First-principles data

CaEuTe2 (R-3m)
functional: r2SCAN+rVV10
E above hull: 7 meV atom⁻¹
cohesive energy: 4.35 eV per atom
electronic density of states at the Fermi level N(E$_{F}$): 0.11 per eV per atom
γ$_{band}$: 1.00 mJ/(mol K²)
D$_{calc}$: 5.57 g/cm³
formation enthalpy with spin-orbit coupling: -1.933 eV per atom

SrS3 (Aea2)
functional: r2SCAN+rVV10
vibrational contribution to the entropy at 50 K: 21.2 J/(mol K)
vibrational contribution to the entropy at 100 K: 53.2 J/(mol K)
vibrational contribution to the entropy at 200 K: 103.2 J/(mol K)
vibrational contribution to the entropy at 298 K: 137.6 J/(mol K)
vibrational contribution to the entropy at 600 K: 203.6 J/(mol K)
vibrational contribution to the entropy at 1000 K: 253.6 J/(mol K)

MnEuTlS$_{3}$ (P2$_{1}$/m)
functional: DFT-r2SCAN
E above hull: 30 meV atom⁻¹
cohesive energy: 4.05 eV per atom
electronic density of states at the Fermi level N(E$_{F}$): 0.54 per eV per atom
γ$_{band}$: 7.62 mJ/(mol K²)
D$_{calc}$: 5.88 g/cm³
formation enthalpy with spin-orbit coupling: -1.300 eV per atom

HfIn (C2/m)
functional: DFT-r2SCAN
E above hull: 53 meV atom⁻¹
cohesive energy: 4.58 eV per atom
electronic density of states at the Fermi level N(E$_{F}$): 0.50 per eV per atom
γ$_{band}$: 2.38 mJ/(mol K²)
D$_{calc}$: 11.16 g/cm³
formation enthalpy with spin-orbit coupling: -0.207 eV per atom

hexagonal chromium heminitride (Cr2N)
functional: PBEsol+DMFT
electronic specific-heat coefficient γ: 12.201 mJ/(mol K²)

ZnAuTi (P4mm)
functional: PBEsol+DMFT
electronic specific-heat coefficient γ: 10.479 mJ/(mol K²)

ZnAuNi (Cm)
functional: DFT-r2SCAN
E above hull: 41 meV atom⁻¹
cohesive energy: 3.32 eV per atom
electronic density of states at the Fermi level N(E$_{F}$): 0.39 per eV per atom
γ$_{band}$: 2.73 mJ/(mol K²)
D$_{calc}$: 12.94 g/cm³
formation enthalpy with spin-orbit coupling: -0.154 eV per atom

Li2Ni9Si3O16 (Cm)
functional: harmonic phonons (r2SCAN, with PBEsol+U's Born charges)
ratio of the frequencies just above and just below the lowest phonon gap in r2SCAN (1 for a gapless spectrum): 1.09
zero-point vibrational energy (ZPVE) from the r2SCAN meta-GGA: 75.2 meV atom⁻¹
r²SCAN-calculated S$_{vib}$ at 298 K: 462 J/(mol K)
molar heat capacity at constant volume at 298 K (harmonic, r²SCAN): 543 J/(mol K)

InGa7O12 (P-1)
functional: DFT-r2SCAN
Cv (T = 50 K): 44 J/(mol K)
Cv (T = 100 K): 140 J/(mol K)
Cv (T = 200 K): 286 J/(mol K)
Cv (T = 298 K): 368 J/(mol K)
Cv (T = 600 K): 458 J/(mol K)
Cv (T = 1000 K): 484 J/(mol K)

GaNi$_{15}$Mn$_{4}$ (P4/mmm)
functional: DFT-r2SCAN
E above hull: 1 meV atom⁻¹
cohesive energy: 4.49 eV per atom
electronic density of states at the Fermi level N(E$_{F}$): 0.46 per eV per atom
γ$_{band}$: 21.6 mJ/(mol K²)
D$_{calc}$: 8.71 g/cm³

Co$_{2}$MnScC (P4/mmm)
functional: PBEsol+DMFT
electronic specific-heat coefficient γ: 45.075 mJ/(mol K²)

Mo$_{2}$Zr$_{3}$HfSi$_{4}$ (Amm2)
functional: PBEsol+DMFT
electronic specific-heat coefficient γ: 7.60 mJ/(mol K²)

FrHPo (Amm2)
functional: r2SCAN+rVV10
E above hull: 14 meV atom⁻¹
electronic density of states at the Fermi level N(E$_{F}$): 0.47 per eV per atom
γ$_{band}$: 3.36 mJ/(mol K²)
D$_{calc}$: 6.36 g/cm³
formation enthalpy with spin-orbit coupling: -0.570 eV per atom

titanium(II) oxide (TiO) (I4/mmm)
functional: harmonic phonons (r2SCAN+U, with PBEsol+U's Born charges)
harmonic isochoric heat capacity at 298 K from r2SCAN with a Hubbard U correction: 40.6 J/(mol K)
harmonic volumetric phonon heat capacity ρc_v at 298 K calculated with r²SCAN+U: 3.17 MJ/(m³·K)
experiment: TiO (α): heat capacity = 9.55 cal/(mol K) (298 K)

L12 Pd$_{3}$Ti
functional: PBEsol+DMFT
electronic specific-heat coefficient γ: 4.012 mJ/(mol K²)

FeBON (P4/nmm)
functional: DFT-r2SCAN
E above hull: 812 meV atom⁻¹
cohesive energy: 5.22 eV per atom
electronic density of states at the Fermi level N(E$_{F}$): 0.09 per eV per atom
γ$_{band}$: 0.88 mJ/(mol K²)
D$_{calc}$: 4.83 g/cm³